First-principles data

formula	functional	remark	mean Born effective charge of lithium [e]	mean Born effective charge of niobium [e]	mean Born effective charge of oxygen [e]	mean Born effective charge of tellurium [e]
glassy 80TeO2–5Li2O–15Nb2O5 (mol%)	r2SCAN+rVV10	a learned potential made the glass	1.18	5.99	-2.24	4.33